formula & space group & method & DOS at the Fermi level [per eV per atom] \\
\hline
Au4SrAs2 & P4_2/mnm & r2SCAN & 0.28 \\